DFT results

Q: What does DFT (r2SCAN) give for BaTa4O11 in R32?
A: The first-order pressure coefficient of the electronic gap is 17.1 meV/GPa, the computed change in band gap per unit volumetric strain is -3.22 eV, the computed volume deformation potential of the minimum direct band gap is -3.95 eV and the bulk modulus is 189 GPa.

Task: estimate the DFT (PBEsol) result for GeSe2 in Fdd2.
Answer: mean electronic dielectric constant ε∞ 8.150 and directionally averaged long-wavelength refractive index 2.855
Experiment gives GeSe2 (phase not stated) a refractive index of 3.32 (at 589 nm, greatest principal value).

Task: estimate the DFT (r2SCAN) result for Mn6ZnGe6 in P6/mmm.
Answer: optical reflectivity R at 450 nm 53 %, optical reflectivity R at 550 nm 55 %, optical reflectivity R at 633 nm 56 % and optical reflectivity R at 650 nm 56 %

Q: What does r2SCAN+rVV10 give for TlPuGeS3 in P2_1/m?
A: The Pu spin moment magnitude (with SOC) is 4.49 Bohr magnetons.